At the HSE06 with spin–orbit coupling level, the Ga0.875In0.125N/In0.25Al0.4375Ga0.3125N interface on a (0001) Ga0.875In0.125N substrate shows a computed Eg(In0.125Ga0.875N) of 2.689 eV and a computed Eg(In0.25Al0.4375Ga0.3125N) of 2.896 eV.
According to HSE06 with spin–orbit coupling, the MgS/ZnTe0.3125S0.6875 interface on a (001) GaAs substrate has a computed Eg(MgS) of 4.534 eV.